Computed values

LDA predicts that Co2FeSi [Fm-3m] has an orbital moment of the most magnetic element of 0.093 μB.
PBEsol predicts that cubic MnTiF6 [Fm-3m, cubic] ((111)-plane biaxial strain: -1.5%, cell clamped out of plane) (remark: doubtful: the differences between the cells may be largely numerical noise or rounding) has an orbital moment of the most magnetic element of -0.001 μB.
PBEsol gives orthorhombic TaRhCoPt [Pmmm, orthorhombic] (-0.5% uniaxial deformation along [001]) an orbital moment of the most magnetic element of 0.000 μB, an energy relative to the unstrained cell of 0.332 meV/atom and a uniaxial stress, positive in tension of -1.478 GPa.